crystal, space group, method, result
Ag5 Cr1, "Cmmm, orthorhombic", DFT-PBEsol, conventional cell volume 197.9 Å³; number of atoms in the cell 12
Lu1 O2 Rb1, "R-3m, rhombohedral", PET-OMAD-S (machine-learned potential), "conventional cell volume (hexagonal axes, 12 atoms) 219.7 Å³"
lutetium oxychloride, "R-3m, rhombohedral", r2SCAN+D4, conventional cell volume (hexagonal axes) 330.8 Å³; number of formula units Z 6
Al1 Nb2 W3, "P2/m, monoclinic", DFT-HSE06, conventional cell volume 97.58 Å³; number of atoms in the cell 6; volume per atom 16.26 Å³
Ti4Cr2AlC5, P63/mmc, DFT-PBEsol, conventional cell volume 247.2 Å³; number of formula units Z 2
Be1 N3 Pa1 Sr1, "P2_1/m, monoclinic", DFT-r2SCAN, conventional cell volume 177.8 Å³; number of formula units Z 2
Nb4 O15 Ta2, "Cm, monoclinic", SevenNet-l3i5 (machine-learned potential), conventional cell volume 564.7 Å³; number of atoms in the cell 42
F6 Ni1 Zr1, "Fm-3m, cubic", WC, conventional cell volume (32 atoms) 505.3 Å³
Co1 Ir1 Sc2, "Fm-3m, cubic", DFT-PBEsol, conventional cell volume 248.5 Å³; number of formula units Z 4
As1 Li2 P1 Zn2, "R3m, rhombohedral", AM05, conventional cell volume (hexagonal axes) 293.5 Å³; number of formula units Z 3
CsK2In2AlSe6, I4cm, r2SCAN+rVV10, conventional cell volume 1381 Å³; number of atoms in the cell 48; volume per atom 28.78 Å³
ZrIr2Zn, P4/mmm, DFT-PBEsol, conventional cell volume 60.93 Å³; number of formula units Z 1; volume per atom 15.23 Å³
CdMnFeO4, Pnma, PBE+U, conventional cell volume 308.0 Å³; number of atoms in the cell 28
lithium nitrate, "R-3c, rhombohedral", PBE+D3, conventional cell volume (hexagonal axes) 287.4 Å³; number of formula units Z 6
Mg2 Ni1 Pd1, "Fm-3m, cubic", SCAN+rVV10, conventional cell volume 229.1 Å³; number of formula units Z 4
PtSbTe, P213, DFT-r2SCAN, conventional cell volume (Z = 4) 288.0 Å³
Ta2GaC MAX phase, -, WC, conventional cell volume 112.9 Å³; number of atoms in the cell 8; volume per atom 14.12 Å³
Ir1 Ni1 Ru2, "P-6m2, hexagonal", DFT (LDA), conventional cell volume (Z = 1) 50.48 Å³; volume per atom 12.62 Å³
La2 O6 Zn1 Zr1, "Fm-3m, cubic", MACE-MPA-0 (machine-learned potential), conventional cell volume 544.6 Å³; number of atoms in the cell 40; volume per atom 13.62 Å³
Ac1 Ba3 Ga1 Si7, "P-6m2, hexagonal", DFT-r2SCAN, conventional cell volume 299.5 Å³; number of atoms in the cell 12
Co1 Hf1 Mo1 Ti1, "P4mm, tetragonal", DFT-PBEsol, conventional cell volume 60.89 Å³; number of atoms in the cell 4
C1 Lu1 P1 Re2, "Cmcm, orthorhombic", DFT-r2SCAN, conventional cell volume 295.2 Å³; number of atoms in the cell 20
Y4Pt3Sb4, P-43m, DFT-PBE, conventional cell volume (11 atoms) 278.3 Å³
ThZr2S4, P2/m, DFT-r2SCAN, conventional cell volume (7 atoms) 154.6 Å³; volume per atom 22.09 Å³
α-platinum dioxide, "P-3m1, trigonal", r2SCAN+D4, conventional cell volume (Z = 1) 34.77 Å³; volume per atom 11.59 Å³
Ba1 Pd1 Pt2, "R-3m, rhombohedral", DFT-PBEsol, conventional cell volume (hexagonal axes) 706.0 Å³; number of formula units Z 9
Hg1 K2 Se1, "Fm-3m, cubic", WC, conventional cell volume (Z = 4) 480.9 Å³
Al1 Mg1 Sr2, "P4mm, tetragonal", DFT-r2SCAN, conventional cell volume 139.6 Å³; number of atoms in the cell 4
hcp ruthenium, "P6_3/mmc, hexagonal", DFT-PBEsol, conventional cell volume (2 atoms) 26.60 Å³
α-beryllium chloride, -, DFT-PBEsol, conventional cell volume 310.8 Å³; number of formula units Z 4
In1 N2 Yb3, "P6_3/mmc, hexagonal", optPBE-vdW, conventional cell volume 240.8 Å³; number of formula units Z 2; volume per atom 20.07 Å³
Ga2Al4Sb3As3, P3m1, DFT (LDA), conventional cell volume (12 atoms) 301.3 Å³